First-principles data

DFT (PBEsol) run on AlTaNb2W4 in C2/m finished: unit-cell volume (Z = 2) = 259.2 Å³, volume per atom = 16.20 Å³
DFT (PBE) run on Y3NbO7 in Cmcm finished: unit-cell volume (44 atoms) = 584.1 Å³
BEEF-vdW run on TiCdMg2 in P4/mmm finished: unit-cell volume (4 atoms) = 80.79 Å³
rev-vdW-DF2 run on ZnSnO2 in P4mm finished: unit-cell volume (Z = 1) = 69.04 Å³
r2SCAN meta-GGA run on YNiSi in Pnma finished: unit-cell volume (Z = 4) = 203.5 Å³
r2SCAN meta-GGA run on TiCr5Ga2 in P-4m2 finished: unit-cell volume (Z = 1) = 99.09 Å³
PET-MAD-S 1.6 (machine-learned potential) run on GeSn5N8 in Pm finished: unit-cell volume = 222.7 Å³, number of formula units Z = 1
r2SCAN meta-GGA run on potassium tetrafluoropalladate(II) in C2/m finished: unit-cell volume (14 atoms) = 240.1 Å³
r2SCAN meta-GGA run on Mg2CdCaTe4 in Cm finished: unit-cell volume (16 atoms) = 586.8 Å³
PBEsol+U run on 2H delafossite copper indium oxide finished: unit-cell volume = 109.6 Å³, number of atoms in the cell = 8, volume per atom = 13.70 Å³
PET-OMat-S (machine-learned potential) run on cubic germanium(II) sulfide in Fm-3m finished: unit-cell volume = 160.7 Å³, number of atoms in the cell = 8, volume per atom = 20.09 Å³
r2SCAN meta-GGA run on AlB2-type manganese diboride finished: unit-cell volume (3 atoms) = 23.61 Å³
HSE06+D3 run on PdPtBr4 in P41 finished: unit-cell volume (Z = 4) = 596.6 Å³
HSE06+D3 run on hcp Ru in P63/mmc finished: unit-cell volume = 25.64 Å³, number of atoms in the cell = 2
optPBE-vdW run on Sr4Zn3Si in Pmm2 finished: unit-cell volume = 246.7 Å³, number of formula units Z = 1
vdW-DF2 run on Ti2NbWCo4Al4 in Cm finished: unit-cell volume = 346.8 Å³, number of atoms in the cell = 24, volume per atom = 14.45 Å³
r2SCAN meta-GGA run on Mg3Hg3Se5Te in P3m1 finished: unit-cell volume (12 atoms) = 346.5 Å³
r²SCAN+rVV10 run on Cd4SiSe6 in Cc finished: unit-cell volume (Z = 4) = 1145 Å³
r2SCAN meta-GGA run on Na3AgAl4O8 in P-4 finished: unit-cell volume (Z = 1) = 196.5 Å³
r2SCAN meta-GGA run on GePbCSn in R3m finished: unit-cell volume (hexagonal axes) = 272.6 Å³, number of atoms in the cell = 12
r²SCAN+rVV10 run on LiCdSb in F-43m finished: unit-cell volume (Z = 4) = 293.9 Å³, volume per atom = 24.49 Å³
PET-OMat-S (machine-learned potential) run on Fe4Al3Si in P4/mmm finished: unit-cell volume (8 atoms) = 91.92 Å³
r²SCAN+rVV10 run on Ta6Mo5Os in Immm finished: unit-cell volume = 392.9 Å³, number of atoms in the cell = 24
r2SCAN meta-GGA run on Ba8Cu3Au3Zn2 in P1 finished: unit-cell volume (Z = 1) = 545.2 Å³
r2SCAN meta-GGA run on LaNi4Al in Cmmm finished: unit-cell volume (12 atoms) = 175.7 Å³
PBE+U run on Pb2ZrTiO6 in P4mm finished: unit-cell volume = 141.7 Å³, number of atoms in the cell = 10
r2SCAN meta-GGA run on chalcopyrite silver thioaluminate in I-42d finished: unit-cell volume = 339.8 Å³, number of formula units Z = 4
DFT (PBEsol) run on MnIrSi in Pnma finished: unit-cell volume = 162.2 Å³, number of atoms in the cell = 12
r2SCAN meta-GGA run on Cd3Hg2Zn3S8 in P3m1 finished: unit-cell volume = 373.1 Å³, number of formula units Z = 1
DFT (PBEsol) run on La2Sc4P2S in Cm finished: unit-cell volume (Z = 2) = 397.0 Å³
PET-OMat-S (machine-learned potential) run on V5Ru3 in Cmmm finished: unit-cell volume = 215.4 Å³, number of atoms in the cell = 16
r²SCAN+rVV10 run on In32GaBi31O in Pm finished: unit-cell volume = 1960 Å³, number of formula units Z = 1